1. Rh₃SrB₂ [P6/mmm]: DFT-r2SCAN cell volume 80.82 Å³, number of atoms in the cell 6
2. PdNiPt₂S₈ [P-1]: rVV10 unit cell volume (Z = 1) 217.9 Å³
3. Tl₂ZnSe₄ [I-4]: PET-OMAD-S (machine-learned potential) unit cell volume (14 atoms) 380.4 Å³
4. IrMoHf₂ [Fm-3m]: DFT-r2SCAN conventional cell volume (Z = 4) 279.4 Å³
5. SnCd₅S₅Se [Pm]: DFT-PBEsol conventional cell volume (Z = 1) 246.9 Å³
6. ScTm₂Tl₃S₆ [C2/m]: DFT-r2SCAN cell volume V 592.3 Å³, number of formula units Z 2
7. C₃Si₁₁ [R3m]: PET-OMAD-S (machine-learned potential) unit cell volume (hexagonal axes, Z = 3) 646.7 Å³
8. CuZnSn2O6 [R3]: DFT-PBE volume of the conventional unit cell (hexagonal axes, Z = 3) 355.6 Å³
9. romarchite (SnO): DFT (LDA) unit cell volume 66.64 Å³, number of atoms in the cell 4, volume per atom 16.66 Å³
10. chalcopyrite InAgS₂ [I-42d]: r²SCAN+rVV10 unit cell volume 387.8 Å³, number of formula units Z 4
11. PtCuF₆ [R-3]: DFT-PBEsol cell volume (hexagonal axes, 24 atoms) 294.6 Å³, volume per atom 12.27 Å³
12. BiAlSe [P2₁/m]: rVV10 unit cell volume 183.9 Å³, number of atoms in the cell 6, volume per atom 30.65 Å³